DFT results

melt-quenched amorphous Al₂HfO₅, Hᵢ
functional: DFT-HSE06
remark: this method missed its lab check; a learned potential made the glass; only 3 of 12 sites gave a value
standard deviation over sites of the vertical level above valence band (charge 0 to +1): 0.14 eV

melt-quenched amorphous SiO₂, Nᵢ
functional: DFT-HSE06
remark: this method missed its lab check; a learned potential made the glass; HSE06 spreads holes too much in silica
standard deviation over sites of the vertical level above valence band (charge +1 to 0): 1.23 eV
standard deviation over sites of the vertical level above valence band (charge 0 to +1): 0.05 eV
standard deviation over sites of the vertical level above valence band (charge 0 to -1): 0.17 eV
standard deviation over sites of the vertical level above valence band (charge -1 to 0): 0.49 eV
standard deviation over sites of the vertical level above valence band (charge -2 to -1): 0.46 eV